First-principles data

Calculations on the Mg_Al–Zn_Al pair in α-aluminium oxide [#167] with r2SCAN meta-GGA yield an E_b for Mg_Al (q = 0) + Zn_Al (q = +1) -> (Mg_Al-Zn_Al) (q = +1) (energy released on pairing) of 0.13 eV, an E_b for Mg_Al (q = 0) + Zn_Al (q = 0) -> (Mg_Al-Zn_Al) (q = 0) (energy released on pairing) of 0.46 eV, an E_b for Mg_Al (q = -1) + Zn_Al (q = 0) -> (Mg_Al-Zn_Al) (q = -1) (energy released on pairing) of 0.10 eV and an E_b for Mg_Al (q = -1) + Zn_Al (q = -1) -> (Mg_Al-Zn_Al) (q = -2) (energy released on pairing) of -0.46 eV.
With HSE06 hybrid DFT, we obtain for the Ge_Zr–N_O pair in m-zirconium oxide (remark: Ge_Zr–N_O(+5) has rearranged away from the named sites) an E_b for Ge_Zr (q = 0) + N_O (q = +5) -> (Ge_Zr-N_O) (q = +5) (energy released on pairing) of 1.61 eV.
Calculations on the Sr_Hf–Sr_Hf pair in ferroelectric orthorhombic hafnium dioxide with r2SCAN meta-GGA (remark: the host may rearrange around Sr_Hf–Sr_Hf(+2); the host may rearrange around Sr_Hf(+1)) yield an E_b for Sr_Hf (q = +1) + Sr_Hf (q = +1) -> (Sr_Hf-Sr_Hf) (q = +2) (energy released on pairing) of 0.13 eV.
Calculations on the Ga_In–Ga_In pair in bixbyite indium sesquioxide [#206] with HSE06 hybrid DFT yield an E_b for Fermi level at the host's own trapped hole's level (energy released on pairing) of 0.07 eV, an E_b for Fermi level in the middle of the gap (energy released on pairing) of -0.13 eV, an E_b for Fermi level at the conduction band minimum (energy released on pairing) of -0.13 eV and an E_b for neutral defects (energy released on pairing) of -0.13 eV.